DFT results

- MgSiO3 post-perovskite in Cmcm: r²SCAN cell volume 162.1 Å³, number of formula units Z 4